Computed values

Formula & Space group & Case & Method & Result \\
\hline
trigonal CaBa₃Ge₂O₈ & P3̄m1 & electron carriers & r2SCAN+SOC & highest power factor normalised by the relaxation time at 300 K 2.7 ×10¹⁰ W/(m K² s); highest power factor normalised by the relaxation time at 600 K 7.3 ×10¹⁰ W/(m K² s); highest power factor normalised by the relaxation time at 900 K 13 ×10¹⁰ W/(m K² s) \\
orthorhombic KSiF₅ & Imm2 & - & r2SCAN & E_above_hull 35 meV per atom; cohesive energy 4.79 eV/atom; ρ_calc 2.30 g/cc \\
monoclinic Ga₂Cu₂Ni₅ & C2/m & - & r2SCAN & DOS at the Fermi level 0.64 per eV per atom \\
tetragonal Ni₆MnMo & P4/mmm & - & r2SCAN & heat of formation -0.09 eV/atom \\